Simulation summary

| Compound | Symmetry | Method | Remark | Result |
|---|---|---|---|---|
| zincblende cadmium sulphide | - | DFT-PBEsol | - | unit-cell volume 197.5 Å³; number of formula units Z 4 |
| Cm(HF)(BF4)2F | P21/m | DFT-r2SCAN | - | unit-cell volume (28 atoms) 336.0 Å³ |
| In4AlAs2Sb3 | Imm2, no. 44 | PET-OMAD-S (machine-learned potential) | - | unit-cell volume 615.2 Å³; number of atoms in the cell 20 |
| VRh2Ir | Ama2, no. 40 | DFT-PBEsol | - | unit-cell volume 213.5 Å³; number of atoms in the cell 16 |
| kesterite copper zinc tin sulfide | - | DFT-r2SCAN | - | unit-cell volume (Z = 2) 317.3 Å³ |
| Zn3Ir | I4/mmm, no. 139 | PET-OMAD-S (machine-learned potential) | - | unit-cell volume (Z = 2) 107.8 Å³; volume per atom 13.47 Å³ |
| Ga2AlP3 | P63mc | PET-MAD-S 1.6+D3(BJ) (machine-learned potential) | - | unit-cell volume (Z = 2) 240.9 Å³; volume per atom 20.07 Å³ |
| Ba2LaTaO6 | C2/m, no. 12 | MACE-MPA-0 (machine-learned potential) | - | unit-cell volume (Z = 2) 332.2 Å³; volume per atom 16.61 Å³ |
| BaEuAuAs | F-43m, no. 216 | DFT-PBE | - | unit-cell volume (16 atoms) 467.0 Å³ |
| Rb2Ba22Si8O39 | P2/m, no. 10 | DFT-r2SCAN | - | unit-cell volume (71 atoms) 1199 Å³ |
| Ru4SiGe | Pmn21, no. 31 | DFT-HSE06 | - | unit-cell volume 157.9 Å³; number of formula units Z 2; volume per atom 13.16 Å³ |
| AlAgSeS | P3m1, no. 156 | DFT (LDA) | - | unit-cell volume (Z = 3) 227.0 Å³ |
| Ba4CaS5 | R-3m | DFT-r2SCAN | - | unit-cell volume (hexagonal axes) 930.2 Å³; number of atoms in the cell 30; volume per atom 31.01 Å³ |
| HfSn2 | Cmcm, no. 63 | DFT-PBEsol | - | unit-cell volume (Z = 4) 265.5 Å³ |
| SrBiO3 | R3, no. 146 | MACE-MPA-0+D3(BJ) (machine-learned potential) | - | unit-cell volume (hexagonal axes, 30 atoms) 497.6 Å³ |
| MgCuGa2 | P42/mnm, no. 136 | DFT-r2SCAN | - | unit-cell volume 275.8 Å³; number of formula units Z 4 |
| pyrite-type MnSe2 | Pa-3 | revPBE | - | unit-cell volume 266.8 Å³; number of formula units Z 4 |
| In3Al2PAs4 | Cm | DFT-PBE | - | unit-cell volume 524.8 Å³; number of formula units Z 2 |
| Ti15MoS32 | R-3m | DFT-r2SCAN | - | unit-cell volume (hexagonal axes) 2835 Å³; number of atoms in the cell 144; volume per atom 19.69 Å³ |
| Li12Zn3Al3Sn2 | Imm2, no. 44 | DFT-PBEsol | - | unit-cell volume 626.4 Å³; number of formula units Z 2; volume per atom 15.66 Å³ |
| Rb2NaLuF6 | P21/c, no. 14 | DFT-HSE06 | - | unit-cell volume (20 atoms) 350.6 Å³; volume per atom 17.53 Å³ |
| gallium bismuthide (GaBi) | P63/mmc, no. 194 | DFT-PBE | - | unit-cell volume 111.3 Å³; number of atoms in the cell 4 |
| AgZn2GaO4 | I-42m, no. 121 | HISS | - | unit-cell volume 199.6 Å³; number of formula units Z 2 |
| Ru5Cu | P-62m, no. 189 | DFT-PBEsol | - | unit-cell volume 78.29 Å³; number of atoms in the cell 6 |
| ZrTa3AlC5 | R3m, no. 160 | MACE-MPA-0 (machine-learned potential) | - | unit-cell volume (hexagonal axes) 339.3 Å³; number of formula units Z 3 |
| alpha-dibismuth trimolybdenum dodecaoxide | - | r2SCAN+D3 | D3 may have made this false | unit-cell volume (Z = 4) 943.8 Å³ |
| CdHfSiO5 | C2/c, no. 15 | DFT-HSE06 | - | unit-cell volume (Z = 4) 414.8 Å³; volume per atom 12.96 Å³ |
| CsAuO2 | Pnma, no. 62 | r2SCAN+rVV10 | - | unit-cell volume (16 atoms) 389.1 Å³ |
| monoclinic TlGaSe2 | C2/c | DFT (LDA) | - | unit-cell volume (Z = 16) 1679 Å³ |
| cadmium(II) iodide (CdI2) | R-3m, no. 166 | HSE06+D3 | - | unit-cell volume (hexagonal axes, 45 atoms) 1673 Å³ |
| Mg3ZnSe2S2 | Cm, no. 8 | DFT-PBEsol | - | unit-cell volume (16 atoms) 374.1 Å³ |
| Cd2HgSe3 | I-4m2, no. 119 | Stillinger-Weber (force field) | - | unit-cell volume 334.1 Å³; number of formula units Z 2; volume per atom 27.84 Å³ |